## K3BiTe3 [P213, No. 198], light: 520, lifetime: 1, gap: HSE06, bands: semilocal
a photovoltaic cell's simulation (drift-diffusion, with HSE06's gap and AMSET on r2SCAN's bands) results
η_PV (520 nm laser illumination): 37.7 %
open-circuit voltage under 520 nm laser illumination: 1.20 V
short-circuit responsivity under a 520 nm laser: 379 mA/W
PV cell fill factor under monochromatic laser light at 520 nm: 83 %